compound, symmetry, method, result, experiment
CrTi3V2(PO4)6, R3, r2SCAN+U shifted to the HSE06 gap, long-wavelength limit of the optical refractive index n∞ 1.89; high-frequency relative permittivity 3.57; n(589 nm) 1.94; long-wavelength birefringence 0.192; 589 nm birefringence 0.057; photon energy hν at the 1 per micron onset of direct absorption 1.64 eV, -
alluaudite-type AgNi3(HPO4)2(PO4), -, r2SCAN+U shifted to the HSE06 gap, long-wavelength limit of the optical refractive index n∞ 1.75; high-frequency relative permittivity 3.06; n(589 nm) 1.77; long-wavelength birefringence 0.039; 589 nm birefringence 0.040; Abbe number Vd 58, -
LiMnO(PO4), P-1, r2SCAN+U shifted to the HSE06 gap, long-wavelength limit of the optical refractive index n∞ 2.09; high-frequency relative permittivity 4.35; n(589 nm) 2.19; long-wavelength birefringence 0.265; 589 nm birefringence 0.318; Abbe number Vd 12, -
RbK2SbF6, "R3, #146", r2SCAN shifted to the HSE06 gap, long-wavelength limit of the optical refractive index n∞ 1.51; high-frequency relative permittivity 2.28; n(589 nm) 1.53; long-wavelength birefringence 0.029; 589 nm birefringence 0.032; Abbe number Vd 42, -
MgB12C2, "C2/c, #15", r2SCAN shifted to the HSE06 gap, long-wavelength limit of the optical refractive index n∞ 2.64; high-frequency relative permittivity 6.97; n(589 nm) 2.73; long-wavelength birefringence 0.105; 589 nm birefringence 0.121; Abbe number Vd 26, -
C4H10TeS2Br4, "P1, #1", r2SCAN+rVV10 shifted to the HSE06 gap, long-wavelength limit of the optical refractive index n∞ 2.17; high-frequency relative permittivity 4.72; n(589 nm) 2.38; long-wavelength birefringence 0.053; 589 nm birefringence 0.129; Abbe number Vd 5.5, -
C2O3F6, "P-1, #2", r2SCAN+rVV10 shifted to the HSE06 gap, long-wavelength limit of the optical refractive index n∞ 1.42; high-frequency relative permittivity 2.02; n(589 nm) 1.43; long-wavelength birefringence 0.126; 589 nm birefringence 0.132; Abbe number Vd 100, -
FeAs3O9, Cc, r2SCAN+U shifted to the HSE06 gap, long-wavelength limit of the optical refractive index n∞ 1.80; high-frequency relative permittivity 3.23; n(589 nm) 1.84; long-wavelength birefringence 0.033; 589 nm birefringence 0.035; Abbe number Vd 28, -
Nb15MoO40F, "C2, #5", r2SCAN shifted to the HSE06 gap, long-wavelength limit of the optical refractive index n∞ 2.19; high-frequency relative permittivity 4.81; n(589 nm) 2.28; long-wavelength birefringence 0.131; 589 nm birefringence 0.151; Abbe number Vd 19, -
TlBa2RuO6, C2/m, r2SCAN shifted to the HSE06 gap, long-wavelength limit of the optical refractive index n∞ 2.49; high-frequency relative permittivity 6.20; n(589 nm) 2.77; long-wavelength birefringence 0.016; 589 nm birefringence 0.031; photon energy hν at the 1 per micron onset of direct absorption 1.99 eV, -
CsNaS, "P4/nmm, #129", r2SCAN+rVV10 shifted to the HSE06 gap, long-wavelength limit of the optical refractive index n∞ 1.91; high-frequency relative permittivity 3.65; n(589 nm) 1.98; long-wavelength birefringence 0.015; 589 nm birefringence 0.015; Abbe number Vd 19, -
K2Cr2TiSe6, "C2/m, #12", r2SCAN+rVV10 shifted to the HSE06 gap, long-wavelength limit of the optical refractive index n∞ 2.91; high-frequency relative permittivity 8.45; n(589 nm) 2.83; long-wavelength birefringence 0.640; 589 nm birefringence 0.109; photon energy hν at the 1 per micron onset of direct absorption 1.41 eV, -
Y4U2O11, "C2, #5", r2SCAN+U shifted to the HSE06 gap, long-wavelength limit of the optical refractive index n∞ 2.08; high-frequency relative permittivity 4.31; n(589 nm) 2.13; long-wavelength birefringence 0.057; 589 nm birefringence 0.058; Abbe number Vd 25, -
TlYZnS3, "Cmcm, #63", r2SCAN shifted to the HSE06 gap, long-wavelength limit of the optical refractive index n∞ 2.43; high-frequency relative permittivity 5.89; n(589 nm) 2.57; long-wavelength birefringence 0.041; 589 nm birefringence 0.043; Abbe number Vd 14, -
K2Cu2NpSe4, C2/m, r2SCAN+rVV10 shifted to the HSE06 gap, long-wavelength limit of the optical refractive index n∞ 2.59; high-frequency relative permittivity 6.72; n(589 nm) 2.97; long-wavelength birefringence 0.437; 589 nm birefringence 0.845; photon energy hν at the 1 per micron onset of direct absorption 1.50 eV, -
ZnNiSnO4, "Imma, #74", r2SCAN+U shifted to the HSE06 gap, long-wavelength limit of the optical refractive index n∞ 1.96; high-frequency relative permittivity 3.84; n(589 nm) 2.00; long-wavelength birefringence 0.038; 589 nm birefringence 0.038; photon energy hν at the 1 per micron onset of direct absorption 3.86 eV, -
K2CdTe2, "Ibam, #72", r2SCAN+rVV10 shifted to the HSE06 gap, long-wavelength limit of the optical refractive index n∞ 2.22; high-frequency relative permittivity 4.94; n(589 nm) 2.40; long-wavelength birefringence 0.091; 589 nm birefringence 0.112; photon energy hν at the 1 per micron onset of direct absorption 2.79 eV, -
KNa2BiBr6, "R3, #146", r2SCAN shifted to the HSE06 gap+SOC, long-wavelength limit of the optical refractive index n∞ 1.94; high-frequency relative permittivity 3.75; n(589 nm) 2.05; long-wavelength birefringence 0.005; 589 nm birefringence 0.008; Abbe number Vd 9.8, -
Ge2ON2, "Imm2, #44", r2SCAN shifted to the HSE06 gap, long-wavelength limit of the optical refractive index n∞ 1.91; high-frequency relative permittivity 3.64; n(589 nm) 1.94; long-wavelength birefringence 0.111; 589 nm birefringence 0.117; Abbe number Vd 37, "Ge2ON2 (phase not stated): refractive index 1.8 (film, GeO2 layer nitrided by long ammonia anneal)"
Ba3Ce2PuO9, "P-3m1, #164", r2SCAN shifted to the HSE06 gap, long-wavelength limit of the optical refractive index n∞ 2.02; high-frequency relative permittivity 4.08; n(589 nm) 2.07; long-wavelength birefringence 0.002; 589 nm birefringence 0.002; Abbe number Vd 23, -
orthorhombic EuScO3, -, r2SCAN shifted to the HSE06 gap, long-wavelength limit of the optical refractive index n∞ 2.08; high-frequency relative permittivity 4.33; n(589 nm) 2.17; long-wavelength birefringence 0.038; 589 nm birefringence 0.068; Abbe number Vd 13, -
Sr2VF7, "P21/c, #14", r2SCAN+U shifted to the HSE06 gap, long-wavelength limit of the optical refractive index n∞ 1.53; high-frequency relative permittivity 2.35; n(589 nm) 1.54; long-wavelength birefringence 0.010; 589 nm birefringence 0.011; Abbe number Vd 83, -
LiCoUS3, P21/m, r2SCAN shifted to the HSE06 gap, long-wavelength limit of the optical refractive index n∞ 3.12; high-frequency relative permittivity 9.71; n(589 nm) 3.34; long-wavelength birefringence 0.723; 589 nm birefringence 1.047; photon energy hν at the 1 per micron onset of direct absorption 1.12 eV, -
Sc3GaS6, "Cmc21, #36", r2SCAN shifted to the HSE06 gap, long-wavelength limit of the optical refractive index n∞ 2.65; high-frequency relative permittivity 7.00; n(589 nm) 2.85; long-wavelength birefringence 0.055; 589 nm birefringence 0.069; photon energy hν at the 1 per micron onset of direct absorption 2.82 eV, -
BaSbO(BO3), "Pnma, #62", r2SCAN shifted to the HSE06 gap, long-wavelength limit of the optical refractive index n∞ 1.91; high-frequency relative permittivity 3.64; n(589 nm) 1.95; long-wavelength birefringence 0.135; 589 nm birefringence 0.155; Abbe number Vd 29, -
BaLaCuRuO6, "P1, #1", r2SCAN shifted to the HSE06 gap, long-wavelength limit of the optical refractive index n∞ 2.54; high-frequency relative permittivity 6.45; n(589 nm) 2.80; long-wavelength birefringence 0.230; 589 nm birefringence 0.413; photon energy hν at the 1 per micron onset of direct absorption 2.56 eV, -
C16H22N2O4S, "P1, #1", r2SCAN+rVV10 shifted to the HSE06 gap, long-wavelength limit of the optical refractive index n∞ 1.83; high-frequency relative permittivity 3.35; n(589 nm) 2.04; long-wavelength birefringence 0.595; 589 nm birefringence 1.029; photon energy hν at the 1 per micron onset of direct absorption 2.52 eV, -
AgFeCr4Se8, "F-43m, #216", r2SCAN shifted to the HSE06 gap, long-wavelength limit of the optical refractive index n∞ 3.50; high-frequency relative permittivity 12.3; n(589 nm) 2.94; photon energy hν at the 1 per micron onset of direct absorption 1.33 eV; computed offset of the absorption onset above the band gap 0.68 eV; photon energy hν at the 10 per micron onset of direct absorption 1.50 eV, -
NaMgNpBr6, "P-31c, #163", r2SCAN+rVV10 shifted to the HSE06 gap, long-wavelength limit of the optical refractive index n∞ 1.78; high-frequency relative permittivity 3.18; n(589 nm) 1.81; long-wavelength birefringence 0.045; 589 nm birefringence 0.051; Abbe number Vd 36, -
strontium ye'elimite (Sr4Al6O12(SO4)), "I-43m, #217", r2SCAN shifted to the HSE06 gap, long-wavelength limit of the optical refractive index n∞ 1.58; high-frequency relative permittivity 2.49; n(589 nm) 1.59; Abbe number Vd 65; photon energy hν at the 1 per micron onset of direct absorption 6.90 eV; computed offset of the absorption onset above the band gap 0.78 eV, -
Pb2(CN2)Br2, "C2/m, #12", r2SCAN+rVV10 shifted to the HSE06 gap, long-wavelength limit of the optical refractive index n∞ 2.32; high-frequency relative permittivity 5.39; n(589 nm) 2.45; long-wavelength birefringence 0.467; 589 nm birefringence 0.549; Abbe number Vd 14, -
SrAs, "P-62m, #189", r2SCAN+rVV10 shifted to the HSE06 gap, long-wavelength limit of the optical refractive index n∞ 2.73; high-frequency relative permittivity 7.45; n(589 nm) 3.28; long-wavelength birefringence 0.681; 589 nm birefringence 1.303; photon energy hν at the 1 per micron onset of direct absorption 1.98 eV, -